Computed values

compound & space group & system & method & result \\
\hline
Ba$_3$Ge$_2$P$_4$ & C2/c, no. 15 & - & r²SCAN+rVV10 & per-atom electron population of the occupied Ba(5p) states 6.0; occupied Ba 5p band centre relative to the VBM -13.18 eV; per-atom electron population of the occupied Ge(4s) states 1.3; occupied Ge 4s band centre relative to the VBM -9.25 eV; per-atom electron population of the occupied Ge(4p) states 2.6; per-atom electron population of the occupied P(3p) states 4.3 \\
YCu6Ge2 & P4/mmm & (102) surface & r²SCAN & E$_{surf}$ 1.24 J/m² \\